Q: What does r2SCAN give for monoclinic Al2CaHLaMgO13Si3 (P2_1/m, No. 11) (calculated at 300 K)?
A: The frequency ω at which the normalized cumulative κL reaches 50% is 74 cm^-1 and the frequency ω at which the normalized cumulative κL reaches 90% is 363 cm^-1.

Task: estimate the r2SCAN result for hexagonal CCrGaMn (P6_3mc, No. 186).
Answer: calculated VBM–CBM gap 0.0 eV